## tetragonal copper nitroprusside (CuFeC5N6O), (001) biaxial strain, ε = +2.4%
HSE06 results
remark: doubtful: two programs disagree under PBEsol
shortest distance from N to its first shell of neighbours: 1.112 Å